Calculated properties

1. Cs3IBr2 (P-3m1, no. 164): r²SCAN+rVV10 ΔE_hull 44 meV atom⁻¹, energy of cohesion 3.05 eV atom⁻¹, mass per unit volume 3.79 g cm⁻³, ΔHf (incl. SOC) -1.924 eV atom⁻¹
2. BaSi7P10 (P1, no. 1): HSE06 + SOC intrinsic thermopower along the most conductive direction at 900 K -567 μV K⁻¹, zero-doping Seebeck coefficient at 900 K in the second most conductive principal direction -613 μV K⁻¹, S (undoped, third-best conducting axis, 900 K) -609 μV K⁻¹
3. ZnBe2Te3 (Cc, no. 9), (010) facet: r²SCAN+rVV10 valence band maximum below the vacuum level 5.4 eV
4. AgGaSO5 (C2/c, no. 15): r²SCAN+D3(BJ)-ATM mh* (harmonic average over directions) 3.534 m_0
5. Fe2Si (diiron silicide) (P-3m1, no. 164): r²SCAN (remark: without LO-TO splitting) maximum zone-center phonon frequency (no LO-TO splitting) 380 1/cm
6. Li2ZnSiO4 (lithium zinc silicate) (Pmn21, no. 31): HSE06 calculated Eg (direct) 5.92 eV, bandgap calculated with spin–orbit coupling (SOC) 5.88 eV
7. MnCr2GeSe6 (R3): r²SCAN shifted to the HSE06 gap refractive index extrapolated to infinite wavelength 4.17, electronic dielectric constant 17.3, optical constant n at 589 nm 4.04, zero-frequency electronic birefringence Δn(0) 0.077, Δn at 589 nm 0.428, direct absorption onset at α = 1 μm⁻¹ 0.93 eV
8. Ti2ZnN MAX phase, neutral Zn vacancy, Zn-rich: r²SCAN unrelaxed defect formation energy 2.41 eV, variation of the total magnetic moment 0.0 μB